Simulation summary

With r2SCAN meta-GGA, we obtain for Ba₆PdAu₂ (P2₁/c) an energy above hull of 16 meV/atom, a cohesive energy of 3.09 eV/atom, a states at Fermi level of 0.83 per eV per atom, an unenhanced Sommerfeld coefficient of 17.64 mJ/(mol K²), a density of 5.49 g/cm³ and a formation energy with spin-orbit coupling of -0.511 eV/atom.
Calculations on Sc2PdSi3 (Fmmm) with r2SCAN meta-GGA yield an energy above hull of 40 meV/atom, a cohesive energy of 5.16 eV/atom, a states at Fermi level of 0.45 per eV per atom, an unenhanced Sommerfeld coefficient of 6.42 mJ/(mol K²) and a density of 4.51 g/cm³.
Calculations on TiCu3 (Fm-3m) with PBEsol+DMFT yield an electronic heat capacity coefficient γ of 7.708 mJ/(mol K²).
With r2SCAN+rVV10, we obtain for BiSc₆Te₅ (C2/m) an energy above hull of 63 meV/atom, a cohesive energy of 4.58 eV/atom, a states at Fermi level of 0.67 per eV per atom, an unenhanced Sommerfeld coefficient of 18.8 mJ/(mol K²), a density of 6.08 g/cm³ and a formation energy with spin-orbit coupling of -1.209 eV/atom.
Calculations on Sc₄CNS₂ (P2/m) with r2SCAN meta-GGA yield an energy above hull of 24 meV/atom, a cohesive energy of 6.16 eV/atom, a states at Fermi level of 0.24 per eV per atom, an unenhanced Sommerfeld coefficient of 4.56 mJ/(mol K²) and a density of 3.80 g/cm³.
Calculations on RhPt₂Zn (I4/mmm) with PBEsol+DMFT yield an electronic heat capacity coefficient γ of 17.552 mJ/(mol K²).
Calculations on AlHfVO6 (Pna21) with PET-MAD, harmonic, on a structure that the potential relaxed and DFT didn't yield a ratio of the lowest phonon gap's upper edge to its lower (1 if there is no gap) by a learned potential of 1.02, a zero-point energy by a learned potential of 78.9 meV per atom and a vibrational entropy at 298 K by a learned potential of 134.1 J/(mol K).
Calculations on Fe₆CoRh (P4/mmm) with r2SCAN meta-GGA yield an energy above hull of 24 meV/atom, a cohesive energy of 4.89 eV/atom, a states at Fermi level of 0.32 per eV per atom, an unenhanced Sommerfeld coefficient of 6.08 mJ/(mol K²) and a density of 8.57 g/cm³.